Simulation summary

Ag2 Ge1 Se1 Te2 in #36; HSEsol; conventional cell volume (Z = 4): 679.5 Å³
GeSSe in Cc; r2SCAN; volume of the conventional unit cell: 315.4 Å³; number of formula units Z: 4
uranium silicide (U₃Si) in #140; optB88-vdW; cell volume (16 atoms): 313.8 Å³; volume per atom: 19.61 Å³
Ce2PtIn8 in P4/mmm; PBE; unit-cell volume: 276.5 Å³; number of atoms in the cell: 11
Co-Hg compound Co₅Hg in #65; MACE-MPA-0 (machine-learned potential); cell volume: 151.6 Å³; number of atoms in the cell: 12
barium lanthanum niobium oxide (Ba₂LaNbO₆) in #12; PBE; unit-cell volume: 330.5 Å³; number of atoms in the cell: 20; volume per atom: 16.52 Å³
Hg1 Mg1 P4 Pb1 Sn1 in #82; vdW-DF3-opt1; volume of the conventional unit cell: 416.1 Å³; number of atoms in the cell: 16; volume per atom: 26.01 Å³
titanium nitride (TiN) in #187; PBEsol; cell volume: 19.11 Å³; number of formula units Z: 1
HgSiF6 in R-3; PET-MAD-S 1.6 (machine-learned potential); unit cell volume (hexagonal axes, Z = 3): 300.4 Å³; volume per atom: 12.52 Å³
Al2 As1 Sb1 in #31; PET-OMat-S (machine-learned potential); conventional cell volume: 213.4 Å³; number of formula units Z: 2; volume per atom: 26.68 Å³
titanium chromium nitride (Ti₂CrN₃) in #164; MACE-MPA-0 (machine-learned potential); volume of the unit cell (6 atoms): 54.60 Å³
rubidium barium arsenide (RbBaAs) in #194; HSE06; unit cell volume (Z = 2): 209.5 Å³